Simulation summary

Q: What does GGA-PBEsol give for Fe2Pd3CuAl6 (P-3m1)?
A: The ΔE$_{f}$ is -0.6 eV atom⁻¹.

Task: estimate the r2SCAN with HSE06 band edges result for a C-for-Sb substitution in half-Heusler TmPtSb (remark: 4f levels left out).
Answer: (0/−1) level relative to the valence band maximum 0.01 eV and (0/−1) level's depth below the conduction band minimum 0.60 eV